Within DFT (r2SCAN), Cs2CdCoO4 (cesium cadmium cobalt oxide) (I-4, #82) is found to have a density of 5.28 g/cm³ and a cohesive energy of 3.66 eV/atom.